Simulation summary

- BaMgSi [P4/nmm]: r²SCAN, Reuss's bound at 300 K Reuss bulk modulus at 300 K by r2SCAN 33.9 GPa